First-principles data

compound, space group, case, method, result
Ba₂MgP₂, No. 36, T = 300 K, r2SCAN+rVV10, "grain-interior phonon thermal conductivity parallel to a at 100 nm grain size 2.9 W/m-K; κL ∥ b (within one 100 nm grain) 1.1 W/m-K; single-grain lattice thermal conductivity κl (c axis, 100 nm grain) 1.7 W/m-K"
strontium aluminosilicate, No. 15, T = 600 K, DFT-r2SCAN, "grain-interior phonon thermal conductivity parallel to a at 100 nm grain size 1.5 W/m-K; κL ∥ b (within one 100 nm grain) 1.3 W/m-K; single-grain lattice thermal conductivity κl (c axis, 100 nm grain) 1.4 W/m-K"
Na₃Ca₂TaO₆, No. 70, T = 300 K, DFT-r2SCAN, "grain-interior phonon thermal conductivity parallel to a at 100 nm grain size 3.3 W/m-K; κL ∥ b (within one 100 nm grain) 3.0 W/m-K; single-grain lattice thermal conductivity κl (c axis, 100 nm grain) 2.7 W/m-K"
BaMg5Bi4, P-3m1, at 300 K, r2SCAN+rVV10, "grain-interior phonon thermal conductivity parallel to a at 100 nm grain size 0.97 W/m-K; κL ∥ b (within one 100 nm grain) 0.97 W/m-K; single-grain lattice thermal conductivity κl (c axis, 100 nm grain) 0.81 W/m-K"
SrZnCoF₆, No. 163, T = 300 K, r2SCAN+U, "grain-interior phonon thermal conductivity parallel to a at 100 nm grain size 2.9 W/m-K; κL ∥ b (within one 100 nm grain) 2.9 W/m-K; single-grain lattice thermal conductivity κl (c axis, 100 nm grain) 2.3 W/m-K"
Na2Ho2B2TeO10, P21/c, at 600 K, DFT-r2SCAN, "grain-interior phonon thermal conductivity parallel to a at 100 nm grain size 1.3 W/m-K; κL ∥ b (within one 100 nm grain) 1.6 W/m-K; single-grain lattice thermal conductivity κl (c axis, 100 nm grain) 2.0 W/m-K"
Cs₂BaThS₄, No. 10, T = 300 K, r2SCAN+rVV10, "grain-interior phonon thermal conductivity parallel to a at 100 nm grain size 1.3 W/m-K; κL ∥ b (within one 100 nm grain) 1.9 W/m-K; single-grain lattice thermal conductivity κl (c axis, 100 nm grain) 0.99 W/m-K"
33R-silicon carbide, No. 160, T = 600 K, DFT-r2SCAN, "grain-interior phonon thermal conductivity parallel to a at 100 nm grain size 66 W/m-K; κL ∥ b (within one 100 nm grain) 66 W/m-K; single-grain lattice thermal conductivity κl (c axis, 100 nm grain) 47 W/m-K"
La₄Cu₆MnS₁₀, No. 2, T = 300 K, DFT-r2SCAN, "grain-interior phonon thermal conductivity parallel to a at 100 nm grain size 0.65 W/m-K; κL ∥ b (within one 100 nm grain) 0.80 W/m-K; single-grain lattice thermal conductivity κl (c axis, 100 nm grain) 0.74 W/m-K"
BaMg₅As₄, No. 164, T = 300 K, DFT-r2SCAN, "grain-interior phonon thermal conductivity parallel to a at 100 nm grain size 1.3 W/m-K; κL ∥ b (within one 100 nm grain) 1.3 W/m-K; single-grain lattice thermal conductivity κl (c axis, 100 nm grain) 1.1 W/m-K"
Al₅As₂PSe₃, No. 25, T = 300 K, DFT-r2SCAN, "grain-interior phonon thermal conductivity parallel to a at 100 nm grain size 12 W/m-K; κL ∥ b (within one 100 nm grain) 4.3 W/m-K; single-grain lattice thermal conductivity κl (c axis, 100 nm grain) 5.3 W/m-K"
YPSe₂S₂, No. 2, T = 600 K, r2SCAN+rVV10, "grain-interior phonon thermal conductivity parallel to a at 100 nm grain size 1.3 W/m-K; κL ∥ b (within one 100 nm grain) 1.0 W/m-K; single-grain lattice thermal conductivity κl (c axis, 100 nm grain) 0.38 W/m-K"
Ho2O3, C2/m, at 300 K, DFT-r2SCAN, "grain-interior phonon thermal conductivity parallel to a at 100 nm grain size 2.7 W/m-K; κL ∥ b (within one 100 nm grain) 3.7 W/m-K; single-grain lattice thermal conductivity κl (c axis, 100 nm grain) 2.6 W/m-K"
calcite-type vanadium borate, -, T = 600 K, r2SCAN+U, "grain-interior phonon thermal conductivity parallel to a at 100 nm grain size 12 W/m-K; κL ∥ b (within one 100 nm grain) 12 W/m-K; single-grain lattice thermal conductivity κl (c axis, 100 nm grain) 10 W/m-K"
strontium peroxide, No. 15, T = 300 K, DFT-r2SCAN, "grain-interior phonon thermal conductivity parallel to a at 100 nm grain size 3.0 W/m-K; κL ∥ b (within one 100 nm grain) 3.0 W/m-K; single-grain lattice thermal conductivity κl (c axis, 100 nm grain) 2.7 W/m-K"
Ba₃Sc₂O₅F₂, No. 139, T = 300 K, DFT-r2SCAN, "grain-interior phonon thermal conductivity parallel to a at 100 nm grain size 3.6 W/m-K; κL ∥ b (within one 100 nm grain) 3.6 W/m-K; single-grain lattice thermal conductivity κl (c axis, 100 nm grain) 1.1 W/m-K"
Ga4SnSb2Te, I-42m, at 300 K, r2SCAN+rVV10, "grain-interior phonon thermal conductivity parallel to a at 100 nm grain size 6.1 W/m-K; κL ∥ b (within one 100 nm grain) 6.1 W/m-K; single-grain lattice thermal conductivity κl (c axis, 100 nm grain) 5.0 W/m-K"
E-type Ho₂Si₂O₇, No. 62, T = 300 K, DFT-r2SCAN, "grain-interior phonon thermal conductivity parallel to a at 100 nm grain size 2.7 W/m-K; κL ∥ b (within one 100 nm grain) 3.9 W/m-K; single-grain lattice thermal conductivity κl (c axis, 100 nm grain) 3.4 W/m-K"
WO₂F, No. 15, T = 300 K, r2SCAN+U, "grain-interior phonon thermal conductivity parallel to a at 100 nm grain size 9.7 W/m-K; κL ∥ b (within one 100 nm grain) 11 W/m-K; single-grain lattice thermal conductivity κl (c axis, 100 nm grain) 11 W/m-K"
Ag₆SiO₄(SeO₄), No. 141, T = 300 K, DFT-r2SCAN, "grain-interior phonon thermal conductivity parallel to a at 100 nm grain size 1.0 W/m-K; κL ∥ b (within one 100 nm grain) 1.0 W/m-K; single-grain lattice thermal conductivity κl (c axis, 100 nm grain) 1.1 W/m-K"
ZnInAsSe, No. 160, T = 600 K, r2SCAN+rVV10, "grain-interior phonon thermal conductivity parallel to a at 100 nm grain size 2.8 W/m-K; κL ∥ b (within one 100 nm grain) 2.8 W/m-K; single-grain lattice thermal conductivity κl (c axis, 100 nm grain) 2.4 W/m-K"
RbSm₂CuSe₄, No. 63, T = 300 K, r2SCAN+rVV10, "grain-interior phonon thermal conductivity parallel to a at 100 nm grain size 2.3 W/m-K; κL ∥ b (within one 100 nm grain) 1.0 W/m-K; single-grain lattice thermal conductivity κl (c axis, 100 nm grain) 1.1 W/m-K"
NiTe₆O₁₃, No. 148, T = 300 K, r2SCAN+U, "grain-interior phonon thermal conductivity parallel to a at 100 nm grain size 1.4 W/m-K; κL ∥ b (within one 100 nm grain) 1.4 W/m-K; single-grain lattice thermal conductivity κl (c axis, 100 nm grain) 1.2 W/m-K"
KNiAl₂(PO₄)₃·2H₂O, No. 15, T = 300 K, r2SCAN+U, "κL ∥ b (within one 100 nm grain) 1.6 W/m-K; single-grain lattice thermal conductivity κl (c axis, 100 nm grain) 2.0 W/m-K"